Calculated properties

r²SCAN gives MoO3Tl [No. 227] a conventional cell volume of 1162 Å³ and a number of atoms in the cell of 80.
r²SCAN gives Hg4PbSe2Te3 [No. 119] a conventional cell volume of 704.8 Å³ and a number of atoms in the cell of 20.
HSE06 predicts that CsMgO4SnTl [No. 4] has a conventional cell volume (16 atoms) of 314.6 Å³ and a volume per atom of 19.66 Å³.
r²SCAN predicts that C48Mg31Pt [No. 8] has a conventional cell volume (160 atoms) of 1741 Å³.
r²SCAN gives Ti3Tc3Co [Cmcm] a conventional cell volume (Z = 4) of 401.2 Å³.
SevenNet-0 (machine-learned potential) predicts that AuMgSr [No. 62] has a conventional cell volume (12 atoms) of 322.9 Å³.
r²SCAN predicts that B3C3Nd [No. 167] has a conventional cell volume (hexagonal axes, 42 atoms) of 511.6 Å³.
SCAN+rVV10 gives Se [No. 136] (remark: doubtful: the k-mesh, or the interpolation on it, may be too coarse) a conventional cell volume of 106.8 Å³, a number of atoms in the cell of 4 and a volume per atom of 26.71 Å³.
r2SCAN+D3(BJ)-ATM gives CsNa2F3 [Immm] a conventional cell volume (Z = 2) of 204.4 Å³.
r²SCAN predicts that Ag2CdSe2SiTe2 [No. 5] has a conventional cell volume of 458.9 Å³, a number of atoms in the cell of 16 and a volume per atom of 28.68 Å³.
PBEsol predicts that cubic MnZrF6 [Fm-3m] has a conventional cell volume of 553.7 Å³, a number of formula units Z of 4 and a volume per atom of 17.30 Å³.
r²SCAN gives AsNaTe2 [No. 127] a conventional cell volume (Z = 2) of 231.3 Å³.
r2SCAN+D3(BJ) gives AlInK2O4 [No. 10] a conventional cell volume of 101.7 Å³ and a number of formula units Z of 1.
PET-OMAD-S (machine-learned potential) gives ZnGePAs [I212121] a conventional cell volume (16 atoms) of 335.9 Å³.
r²SCAN gives CaPt2Si2 [No. 139] a conventional cell volume of 174.1 Å³ and a number of formula units Z of 2.
r²SCAN predicts that Ca3InRh5 [No. 164] has a conventional cell volume of 333.9 Å³ and a number of atoms in the cell of 18.